Computed values

Q: What does r2SCAN+U give for Cu3CoO6 in Cmmm?
A: The number of 3d electrons per copper atom in filled states is 9.0, the occupied Cu 3d band centre relative to E_F is -3.72 eV, the number of 3d electrons per cobalt atom in filled states is 7.0, the occupied Co 3d band centre relative to E_F is -3.54 eV, the number of 2p electrons per oxygen atom in filled states is 5.0 and the occupied O 2p band centre relative to E_F is -3.68 eV.

Task: estimate the r2SCAN+rVV10 result for AlGaMnSe4 in I-4, no. 82.
Answer: number of 3d electrons per manganese atom in filled states 5.3, centroid of the occupied Mn 3d PDOS (E_VBM = 0) -2.52 eV, number of 4s electrons per gallium atom in filled states 1.0, centroid of the occupied Ga 4s PDOS (E_VBM = 0) -7.12 eV, number of 4p electrons per gallium atom in filled states 1.7 and number of 3p electrons per aluminum atom in filled states 1.7

Task: estimate the r²SCAN result for VO2F in P31, no. 144.
Answer: average V Bader charge 2.39 e, average O Bader charge -0.86 e and average F Bader charge -0.68 e

Q: What does r²SCAN give for Np3P4 in I-43d, no. 220?
A: The E_VBM − E_VBM(opposite spin) is 0.03 eV and the spin splitting between the conduction band edges is 0.35 eV.

Q: What does r²SCAN give for TcCa2NaN4 in Pmn21, no. 31?
A: The hole mass along the a-axis is 4.2 m_0, the effective hole mass along the crystallographic c axis is 5.6 m_0 and the hole effective mass along [010] is 9.3 m_0.

Q: What does r2SCAN+rVV10 give for Y5AsTe4 in I4/mmm, no. 139?
A: The B_0 is 67 GPa.

Task: estimate the r2SCAN with HSE06 band edges result for an arsenic vacancy (VAs) in chalcopyrite MgSiAs2.
Answer: FWHM at 300 K of the luminescence from hole capture by a centre of charge -1 0.29 eV

Q: What does r²SCAN give for SrY2O4 in Fd-3m?
A: The frequency of the highest polar LO mode is 569 cm-1.

Q: What does r2SCAN+rVV10 give for C9H11MnN9O2 in C2/c?
A: The B_0 is 18 GPa.

Q: What does r2SCAN + SOC give for holes in CaAl2C2 in P-3m1 (remark: The undoped crystal's own electrons and holes change the coefficient by 10 μV/K or more up to 10¹⁸ per cm³ at 900 K, and the second set's often at heavier doping and lower temperature too. Those values hang on the gap, and on giving electrons and holes the same relaxation time. r2SCAN usually makes a gap too narrow. HSE06 gives these bands a gap of 1.59 eV)?
A: The Seebeck coefficient S at T = 600 K and doping concentration 1e+18 cm⁻³ is 688 μV K⁻¹, the Seebeck coefficient S at T = 600 K and doping concentration 1e+19 cm⁻³ is 490 μV K⁻¹, the Seebeck coefficient S at T = 600 K and doping concentration 1e+20 cm⁻³ is 298 μV K⁻¹ and the Seebeck coefficient S at T = 600 K and doping concentration 1e+21 cm⁻³ is 134 μV K⁻¹.

Task: estimate the r2SCAN+rVV10 result for ScY2La3Te6 in C2/m, no. 12.
Answer: elastic tensor component C11 148 GPa, elastic tensor component C12 20.2 GPa, elastic tensor component C13 26.4 GPa, elastic tensor component C22 97.5 GPa, elastic tensor component C23 74.7 GPa and elastic tensor component C33 92.4 GPa

Task: estimate the r²SCAN result for In3Ca in P63/mmc, no. 194.
Answer: average volume per atom 25.9 A^3/atom

Task: estimate the r2SCAN + SOC result for holes in Y2Si2O7 in P21/m (remark: The holes are so heavy that they may hop rather than move in bands, which the calculation assumes).
Answer: Seebeck coefficient S at T = 300 K and doping concentration 1e+18 cm⁻³ 726 μV K⁻¹, Seebeck coefficient S at T = 300 K and doping concentration 1e+19 cm⁻³ 528 μV K⁻¹, Seebeck coefficient S at T = 300 K and doping concentration 1e+20 cm⁻³ 331 μV K⁻¹ and Seebeck coefficient S at T = 300 K and doping concentration 1e+21 cm⁻³ 142 μV K⁻¹

Task: estimate the HSEsol result for the CuNb2CS2(11-20) surface in P3m1, no. 156 (thickness t = 6.6 Å).
Answer: calculated band gap E_g 0.00 eV

Q: What does r2SCAN with HSE06 band edges give for Ta5Si3 on InGaP2(001) (remark: this method failed its lab check)?
A: The n-SBH is 0.52 eV and the p-SBH is 1.22 eV.

Task: estimate the r2SCAN+rVV10 result for CaSe in P63/mmc, no. 194.
Answer: average electron effective mass 0.49 m_0

Task: estimate the r²SCAN result for Sc4PdGe3 in Pmm2.
Answer: formation energy from the elements -0.87 eV per atom

Task: estimate the r²SCAN result for Hf4Ca4O11 in Pm, no. 6 (for T = 300 K).
Answer: heat-carrier mean free path (median) 35 nm, median phonon group velocity (heat-carrying modes) 3.0 km/s and median relaxation time τ of the heat carriers 9.8 ps

Q: What does r2SCAN+U give for BaSr2Y2Cu2PtO10 in Cm?
A: The Curie–Weiss temperature is -12 K.

Task: estimate the r²SCAN result for AuGeS in Amm2, no. 38.
Answer: occupied S 3p band centre relative to E_F -4.57 eV

Task: estimate the r²SCAN result for a dilute Ba solute in TiPt8 in I4/mmm (remark: it replaces Ti; with a chemical potential of -4.39 eV for the replaced atom).
Answer: solution energy relative to the elemental solute 1.43 eV

Task: estimate the r²SCAN result for aluminum dissolved at low concentration in Sn2CuSr in Cmcm, no. 63 (remark: it replaces Sn).
Answer: solution enthalpy at the solid solubility limit 0.58 eV and solute misfit volume -9.0 Å³ per solute atom

Q: What does SOGGA give for MgBa3O in Pm-3m, no. 221 (+1% (001) biaxial strain)?
A: The min. optical phonon freq. at Γ (imag. as negative) is 34.08 cm-1.

Q: What does sX-LDA give for RbCsO2 in C2/c, no. 15?
A: The calculated band gap E_g is 3.11 eV.